compound & symmetry & method & unit cell volume (Z = 2) [Å³] \\
\hline
CeTl$_9$Te$_6$ & I4/m, #87 & DFT (r2SCAN) & 1092 \\